formula & space group & method & conventional cell volume [Å³] & number of formula units Z \\
\hline
monoclinic Cs$_2$Rb$_4$Au$_6$Sb$_3$As & Pm & PET-MAD-S 1.6 (machine-learned potential) & 537.9 & 1 \\